Computed values

* TaMo2ReS8 (space group Imm2): optB88-vdW unit-cell volume 441.2 Å³, number of atoms in the cell 24, volume per atom 18.38 Å³